First-principles data

Mobile holes (h⁺) in Ag2CuTaTe4 (#111) was studied in HSE06 with spin–orbit coupling, where its Seebeck coefficient at 600 K (doping 1e+18 per cm³) equals 555 μV/K, its Seebeck coefficient at 600 K (doping 1e+19 per cm³) equals 360 μV/K, its Seebeck coefficient at 600 K (doping 1e+20 per cm³) equals 188 μV/K and its Seebeck coefficient at 600 K (doping 1e+21 per cm³) equals 70 μV/K.
Within DFT-r2SCAN, Sc<sub>2</sub>ZrInN (scandium zirconium indium nitride) (P4/mmm) is found to have an interband ε2 (3 eV) of 15 and an interband ε2 (5 eV) of 6.6.
Within DFT-r2SCAN, Zn migration by the interstitial mechanism in TiO2 (P42/mnm) (rutile, charge +2) is found to have a migration barrier (along [0 0 1]) of 0.06 eV and a upper bound on the migration barrier (in all three dimensions) of 1.11 eV.
Within r2SCAN+rVV10 shifted to the HSE06 gap, C<sub>9</sub>H<sub>18</sub>N<sub>2</sub>O<sub>3</sub>S (P-1) is found to have a refractive index at long wavelengths of 1.60, an electronic permittivity of 2.55, a refractive index at 589 nm of 1.61, a birefringence at long wavelengths of 0.118, a birefringence at 589 nm of 0.126 and a Abbe number of 56.